- HfNbC in R3m: PET-OMAD-S (machine-learned potential) bulk modulus 157 GPa
- rhombohedral Cu₂S₃O₁₂ in R3̄: r2SCAN mean Bader basin volume (Cu) 7.7 Å³, mean Bader basin volume (S) 3.4 Å³, mean Bader basin volume (O) 14.4 Å³